First-principles data

crystal, symmetry, functional, average interband ε₂ between 800 and 2500 nm
AgBiAuSe₃, "P2₁/m, monoclinic", r2SCAN+rVV10, 10
Ca₂ZnAl₇, "P4mm, tetragonal", r²SCAN, 28